Compound & Space group & System & Theory & Remark & Result \\
\hline
Hf2MoGe2 & P4/mbm & - & PET-OMat-S (machine-learned potential) & - & shear modulus (Hill average) 95.55 GPa; Young's modulus (Hill average) 238.2 GPa; elastic constant C11 279.7 GPa; elastic constant C12 127.0 GPa; elastic constant C13 92.58 GPa; elastic constant C33 236.9 GPa \\
monoclinic AlNbO4 & - & Mg-for-Al substitution & r2SCAN with HSE06 band edges & further charges may be stable & transition level above valence band (0/-1) 1.44 eV; transition level below conduction band (0/-1) 3.23 eV \\
wurtzite GaN & - & complex formed by a B-for-Ga substitution and a Li-for-Ga substitution & HSE06 hybrid DFT & the host may rearrange around B_Ga–Li_Ga(+1) & net spin moment (charge +1) 1 μB \\
Ag2O3 & Fdd2 & (010) surface plane, O-terminated, with Ag beneath & r2SCAN meta-GGA & - & surface energy 1.25 J/m² \\